WC run on orthorhombic V2Rb2Br5Cl (Amm2) (remark: not the ground state; doubtful: it includes the strain energy of another functional's geometry) finished: ΔH_mix relative to RbVBr3 (P63/mmc) and RbVCl3 (P63/mmc) = 4.510 meV/atom
DFT-r2SCAN run on orthorhombic RuSi (Immm) finished: imaginary dielectric function ε2 (interband only) at 0.5 eV = 14, imaginary dielectric function ε2 (interband only) at 0.75 eV = 14, imaginary dielectric function ε2 (interband only) at 1 eV = 11, imaginary dielectric function ε2 (interband only) at 1.25 eV = 13, imaginary dielectric function ε2 (interband only) at 1.5 eV = 9.7, imaginary dielectric function ε2 (interband only) at 2 eV = 12
DFT-r2SCAN run on rhombohedral Sn5Ni5NbTi4 (R3m) finished: N(EF) = 0.30 per eV per atom
DFT-r2SCAN run on orthorhombic MoCaSr2O6 (Pmmn) finished: mean atoms-in-molecules (AIM) basin volume for Sr = 17.8 Å³, mean atoms-in-molecules (AIM) basin volume for Ca = 10.6 Å³, mean atoms-in-molecules (AIM) basin volume for Mo = 8.2 Å³, mean atoms-in-molecules (AIM) basin volume for O = 14.6 Å³
DFT-r2SCAN run on monoclinic Gd4BCl5 (C2/m) finished: AFM ordering temperature (TN) = 135 K, mean-field estimate of the ordering temperature = 243 K, θCW = 153 K, bandwidth of spin-wave excitations = 28 meV, maximum spin wave speed c_max = 2.8 km/s
DFT-r2SCAN run on Sr2InGa (P4/mmm) finished: real part of the dielectric function at 633 nm = -7.5, absorptive part ε2 of the complex permittivity for 633 nm light = 11
DFT-r2SCAN run on LiCa2AsO (P4/mmm) finished: E_form = -2.00 eV atom⁻¹
DFT-r2SCAN run on rhombohedral Hf4ScS8 (R-3m) finished: real part of the dielectric function at 633 nm = 2.6, absorptive part ε2 of the complex permittivity for 633 nm light = 2.1
DFT-r2SCAN run on tetragonal HgCd4SeTe4 (I-4m2) finished: lowest optical phonon frequency at Γ (imaginary shown as negative) = 21.10 cm-1
DFT-r2SCAN run on Na2CdPd2O6 (C2/m) finished: hull distance = 31 meV/atom, atomization energy per atom = 3.63 eV atom⁻¹, theoretical density = 5.64 g cm⁻³
r2SCAN with HSE06 band edges run on La3Ga5SnO14 (P321), Al on Sn's site (remark: further charges may be stable; By its imaginary polar vibration the perfect crystal would distort at 0 K, and these numbers are for the undistorted form) finished: unpaired-spin count for q = +2 = 1, unpaired-spin count for q = 0 = 1, unpaired-spin count for q = -1 = 0.00
r2SCAN+U run on orthorhombic RuPuRbO6 (Imma) finished: μ0M = 0.16 T
DFT-r2SCAN run on rhombohedral In2Au15Y2 (R-3m) finished: average interband ε₂ between 800 and 2500 nm = 59
r2SCAN+rVV10 run on orthorhombic NaK3Se4 (Immm) finished: mean atoms-in-molecules (AIM) charge on K = 0.81 e, mean atoms-in-molecules (AIM) charge on Na = 0.83 e, mean atoms-in-molecules (AIM) charge on Se = -0.81 e
r2SCAN+U run on rhombohedral RhNiF6 (R-3) finished: nearest-neighbour Rh–F distance = 1.92 Å, nearest-neighbour Ni–F distance = 1.99 Å
DFT-r2SCAN run on amorphous Hf34Ti27La21Ba18 oxide (remark: a learned potential made the glass) finished: zero-frequency dielectric constant = 20.092